First-principles data

niobium chromium aluminum carbide (NbCr3Al2C2) (space group P3m1) was studied in PBEsol, where its E_f equals -0.3 eV atom⁻¹. Sr5Ca4Mg2 intermetallic (space group Pbam) was studied in r2SCAN, where its E_f equals 0.0 eV atom⁻¹. Within r2SCAN, titanium iron aluminum germanide (Ti3FeAl3Ge2) (space group P-62m) is found to have an E_f of -0.5 eV atom⁻¹. Within HSE06, cobalt boride (CoB) (space group Cmcm) (remark: doubtful: it includes the strain energy of another functional's geometry) is found to have an E_f of -0.1 eV atom⁻¹. HfPdCu intermetallic (space group P4/nmm) was studied in r2SCAN, where its E_f equals -0.5 eV atom⁻¹. Within LAK, samarium scandium oxide (SmScO3) (space group Pnma) is found to have an E_f of -3.8 eV atom⁻¹. Within r²SCAN+rVV10, AsBa8N4 (space group C2/m) is found to have an E_f of -0.8 eV atom⁻¹. strontium titanium aluminum oxide (Sr2TiAlO6) (space group Fm-3m) was studied in HSE06 (remark: doubtful: it includes the strain energy of another functional's geometry), where its E_f equals -2.9 eV atom⁻¹. FO5Ti3 (space group P-1) was studied in r²SCAN+U, where its E_f equals -3.3 eV atom⁻¹. Within r²SCAN+rVV10, lithium calcium neptunium selenide (LiCa2NpSe4) (space group P2/m) is found to have an E_f of -2.0 eV atom⁻¹. Within r²SCAN+D3(BJ), As3PSe6 (space group Cm) is found to have an E_f of -0.1 eV atom⁻¹. Within HSE06, BaCl2HgO2Pb (space group Cm) is found to have an E_f of -1.6 eV atom⁻¹. Within r²SCAN+rVV10, AcRbS4Si (space group P2_1/m) is found to have an E_f of -1.7 eV atom⁻¹. Within optB86b-vdW, yttrium gallium germanide (Y2GaGe2) (space group Immm) is found to have an E_f of -0.8 eV atom⁻¹. MgAg6Sn intermetallic (space group P4/mmm) was studied in PBEsol, where its E_f equals -0.1 eV atom⁻¹. Within r²SCAN+rVV10, AsCaLaS (space group R3m) is found to have an E_f of -2.1 eV atom⁻¹. Within r²SCAN+rVV10, Cs2NaTlI4 (space group P2/m) is found to have an E_f of -1.4 eV atom⁻¹. Within r2SCAN, aluminum niobium oxide (Al3NbO6) (space group Cmcm) is found to have an E_f of -3.1 eV atom⁻¹. CHf3MgN3 (space group Pm-3m) was studied in r2SCAN, where its E_f equals -1.7 eV atom⁻¹. Measurements on SrWO4 (I41/a) find a formation enthalpy of -393 kcal/mol (298 K). strontium tungsten oxide (SrWO4) (space group I4_1/amd) was studied in PBEsol, where its E_f equals -2.7 eV atom⁻¹. DyFeGe2 (space group P21/m) was studied in r2SCAN, where its E_f equals -0.5 eV atom⁻¹. PdS2SeSn (space group C2/m) was studied in LDA (remark: doubtful: it includes the strain energy of another functional's geometry), where its E_f equals -0.4 eV atom⁻¹. Y3Ru2In (space group P4/mmm) was studied in r2SCAN, where its E_f equals -0.5 eV atom⁻¹. Within r²SCAN+rVV10, Ga2MnSe3Te (space group P1) is found to have an E_f of -0.7 eV atom⁻¹. Within LAK, tantalum tungsten molybdenum phosphide (TaWMoP3) (space group R3) is found to have an E_f of -0.6 eV atom⁻¹. Within r²SCAN+rVV10, Ga2GeAs2 (space group Imm2) is found to have an E_f of -0.3 eV atom⁻¹. GeHf3O8 (space group I-42m) was studied in r2SCAN, where its E_f equals -3.3 eV atom⁻¹. CdK2O6Te2 (space group R-3m) was studied in r2SCAN, where its E_f equals -1.4 eV atom⁻¹. Within revPBE+D3, B3 BeTe is found to have an E_f of -0.2 eV atom⁻¹. Within rVV10, Hg2ZnS3 (space group P-3m1) (remark: doubtful: it includes the strain energy of another functional's geometry) is found to have an E_f of -0.2 eV atom⁻¹. scandium indium gallium nitride (ScIn3GaN5) (space group R3m) was studied in PET-MAD-S 1.6 (machine-learned potential), where its E_f equals -0.5 eV atom⁻¹. Within PET-OMat-S+D3(BJ) (machine-learned potential), SrMg5P4 (space group P-3m1) is found to have an E_f of -0.8 eV atom⁻¹.